Simulation summary

At the r2SCAN+rVV10 with HSE06 band edges level, a film of TaN(10-11) (P-62m) on c-BN(110) (remark: this method failed a lab check: a barrier's change between two metals on one substrate) shows a ΦBn of 3.25 eV and a ΦBp of 2.54 eV.
At the r2SCAN+rVV10 with HSE06 band edges level, Ta(110) on HfO2(001) (baddeleyite structure) shows a ΦBn of 1.39 eV.
At the r2SCAN with HSE06 band edges level, BaSi deposited on Si(001), with interfacial Ga (remark: this method failed its lab check) shows a ΦBn of 0.52 eV and a ΦBp of 0.60 eV.
According to r2SCAN with HSE06 band edges, Nb3Ga deposited on Si(001) (remark: this method failed its lab check) has a ΦBn of 0.30 eV and a ΦBp of 0.82 eV.
According to r2SCAN+rVV10 with HSE06 band edges, a film of monoclinic MoO2(010) on In6WO12(0001) (remark: this method failed a lab check: a barrier's change between two metals on one substrate) has a ΦBn of 0.332 eV and a ΦBp of 3.39 eV.
According to r2SCAN with HSE06 band edges, Y2Au on Ge(111) (remark: this method failed its lab check) has a ΦBn of 0.62 eV and a ΦBp of 0.04 eV.
According to r2SCAN with HSE06 band edges, Ti3Cu4 deposited on InAs(001) (remark: this method failed its lab check) has a ΦBn of -0.43 eV and a ΦBp of 0.68 eV.
At the r2SCAN with HSE06 band edges level, α-FeSi2 on In2AsP(001) (remark: this method failed a lab check: a barrier's change between two contacts on one III–V crystal; this method failed a lab check: a barrier's change between two nitrides or other such compounds on Si or Ge) shows a ΦBn of -0.10 eV and a ΦBp of 0.85 eV.